First-principles data

crystal & space group & theory & remark & result \\
\hline
monoclinic PbPr2Si2Se8 & Cc & HSE06 hybrid DFT & 4f levels left out & computed electronic band gap 2.5 eV \\
cubic NiAl(110) on top of tetragonal AgAlS2(103), fit 2 & - & r²SCAN+rVV10 & this method failed a lab check: work of separation & interfacial work of separation 1.30 J/m² \\